DFT results

| Compound | Symmetry | Theory | Result |
|---|---|---|---|
| rhombohedral Y4MgAgZn2 | R-3m | r²SCAN | mean imaginary dielectric constant ε₂ due to interband transitions at wavelengths of 800 to 2500 nm 24 |
| tetragonal ordered Hf0.5Ti0.5Au2 | P4/mmm | r²SCAN | mean imaginary dielectric constant ε₂ due to interband transitions at wavelengths of 800 to 2500 nm 23 |
| orthorhombic Sr2CdAsP | Cmc2_1 | r2SCAN+rVV10 | distance to the convex hull 0.0 meV/atom; cohesive energy 3.50 eV atom⁻¹; crystallographic density D_x 4.73 g/cc |
| orthorhombic SrZn2GaGe | Fmm2 | GGA-PBEsol | electronic density of states near the Fermi level (within about 0.4 eV) 0.240 states/eV per atom |